Simulation summary

- Mg$_4$MnTaN$_6$ (No. 5): r2SCAN density 5.81 g/cm³, energy above competing phases 87 meV/atom, cohesive energy 4.88 eV/atom, states at Fermi level 0.35 per eV per atom
- MgSc$_2$S$_4$ thiospinel, Nd replacing Sc, optimal growth conditions for forming the defect: r2SCAN with HSE06 band edges formation energy with Fermi level at valence band top (charge +2) 1.64 eV, formation energy with Fermi level at valence band top (charge 0) 0.70 eV
- RaZnO$_2$ (No. 152): r2SCAN electron mass (in the ab plane) 0.32 m_e, electron mass (along c) 0.31 m_e
- Na$_5$AlS$_4$ (No. 11): r2SCAN formation energy -1.37 eV/atom
- TlIO4 (I41/a): r2SCAN mean on site force constant (Tl) 30 N/m, mean on site force constant (I) 943 N/m, mean on site force constant (O) 215 N/m
- Na2MoO2F4 (P21/c): r2SCAN formation energy -2.74 eV/atom
- K$_3$CuCl$_5$ (No. 72): r2SCAN+rVV10 hole mass (along b) 2.3 m_e, hole mass (along c) 3.1 m_e
- Cs$_2$CaGeBr$_6$ (No. 225): r2SCAN with spin–orbit coupling valence spin splitting 0.00 meV, valence spin splitting coefficient α 0.00 eV Å, conduction spin splitting 0.00 meV, conduction spin splitting coefficient α 0.00 eV Å
- YNi$_2$Zn (No. 51): PBEsol density of states within about 0.4 eV of the Fermi level 0.701 states/eV per atom, shear modulus (Hill average) 50.29 GPa, Young's modulus (Hill average) 130.0 GPa, Poisson's ratio (Hill average) 0.292
- V$_{12}$CrSi$_3$(0 1 0) surface (No. 47), 2 V termination above V$_4$CrSi: r2SCAN work function 3.64 eV
- CaY$_3$Pd$_{12}$ (No. 123): r2SCAN colour CIELAB (L*) 74, colour CIELAB (a*) -2, colour CIELAB (b*) -8, colour CIELAB (C*) 9
- Mg3Al3Sb3SO2 (Cm): r2SCAN (remark: doubtful: the cell's symmetry or starting geometry may have kept it from a lower structure) lowest optical phonon at the zone centre (negative if imaginary) 47.61 cm⁻¹